First-principles data

* LaMgPtSn in F4̄3m: PBE unit cell volume (Z = 4) 364.8 Å³, volume per atom 22.80 Å³
* NbMn₃Ag₂C in Fd3̄m: PBE unit cell volume (112 atoms) 1626 Å³, volume per atom 14.52 Å³
* cesium bisulfide in P2₁/m: PBEsol unit cell volume (Z = 2) 176.8 Å³
* Pd6AgZn2 in Fmmm: r2SCAN unit cell volume (Z = 4) 531.7 Å³, volume per atom 14.77 Å³
* TiVGe2 in Immm: r2SCAN unit cell volume (8 atoms) 120.6 Å³, volume per atom 15.07 Å³
* ZrTi4N5 in Immm: PET-OMAD-S (machine-learned potential) unit cell volume (20 atoms) 196.6 Å³
* CeZnGe in P6₃/mmc: HSE06 (remark: doubtful) unit cell volume 135.4 Å³, number of formula units Z 2
* Mg₂Cd₃Se₅ in I4̄m2: r²SCAN+D4 unit cell volume 549.7 Å³, number of formula units Z 2
* CrCo₆Sn in P4/mmm: MS1 (remark: doubtful) unit cell volume 101.5 Å³, number of atoms in the cell 8
* H₂Br₃ in P1̄: r²SCAN+rVV10 unit cell volume (10 atoms) 240.3 Å³
* Pt₅Ga in C2/m: r2SCAN unit cell volume 181.3 Å³, number of formula units Z 2
* eta-AuSn4 in Ccce: HSE06 unit cell volume 506.0 Å³, number of atoms in the cell 20, volume per atom 25.30 Å³
* t-elemental selenium: PET-OMAD-S+D3(BJ) (machine-learned potential) unit cell volume (3 atoms) 67.31 Å³
* In₃GaAs₃P in P4/mmm: PBEsol unit cell volume 169.0 Å³, number of formula units Z 1
* Zr₃CBi in Cmcm: r2SCAN unit cell volume (20 atoms) 390.2 Å³
* Ti₂PdAl₃ in R3̄m: r²SCAN-L unit cell volume (hexagonal axes) 284.6 Å³, number of atoms in the cell 18